| compound | symmetry | system | experiment | functional | result |
|---|---|---|---|---|---|
| zinc-blende ZnSe | - | +1% biaxial strain in the (110) plane | - | PET-MAD-S 1.6 (machine-learned potential) | energy difference ΔE with respect to the unstrained lattice 1.760 meV/atom; direction-averaged in-plane stress σ_ip (positive for tension) 1.198 GPa |
| SbPO2F6 | No. 2 | - | - | r²SCAN+D4 | formation enthalpy -2.49 eV/atom |
| LiSrF3 | Pm-3m | - | - | HSE06 hybrid DFT | calculated lowest direct bandgap 9.55 eV |
| TlS | R-3m | - | - | r²SCAN with spin-orbit coupling | E_inv (r2SCAN, negative for inverted bands) 0.38 eV |
| KZnSb | Pnma | - | - | HSE06+D3 | calculated E_gap 0.96 eV |
| KLaS2 (potassium lanthanum sulfide) | No. 166 | +4.5% biaxial strain in the (0001) plane, other dimensions held | - | DFT (PBEsol) | ⟨d_NN⟩ 3.043 Å; distance from potassium to the closest atom in its first coordination shell 3.357 Å; distance from K to its farthest first-shell neighbor 3.357 Å |
| SiO2 (silica) | No. 140 | - | SiO2 (quartz, P3121): band gap = 9.3 eV (single crystal, 298 K, indirect) | r²SCAN0 | calculated E_gap 8.18 eV |
| Ga5AlP6 | P3m1 | +4.5% shear strain between [0001] and [1-100] | - | GLLB-SC | CBM effective mass 0.41 m_e |
| Fe2CaS4 | No. 141 | at 6 GPa | - | revPBE | largest atomic spin magnetic moment 1.216 μB |
| CaCr2O4 | Fd-3m | - | CaCr2O4 (β, Pnma): density = 4.87 g/cm³ | r²SCAN+rVV10 | mass density 4.26 g/cm^3; cohesion energy 5.71 eV/atom |
| V3S | I-42m | - | - | DFT (PBE) | mass density 6.06 g/cm^3; decomposition energy (negative if stable) -24 meV/atom; cohesion energy 5.36 eV/atom; total density of states (TDOS) at E_F 0.83 per eV per atom |
| AlBaBO4 | No. 146 | - | - | DFT (PBEsol) | formation enthalpy -2.80 eV/atom |
| HfK2S3 | No. 193 | - | - | r²SCAN+rVV10 | mass density 3.83 g/cm^3; cohesion energy 4.67 eV/atom |
| NbSnCl7 | No. 8 | - | - | HSE06 hybrid DFT | calculated E_gap 2.54 eV |
| ReLaSi | No. 129 | - | - | DFT (PBE) | magnetic moment 0.00 μB per atom |
| Si4GeC3 | No. 215 | neutral interstitial germanium (Ge(i)), 32-atom cell | - | DFT-LDA | electronic density of states near the Fermi level (within about 0.4 eV) 0.101 states/eV per atom |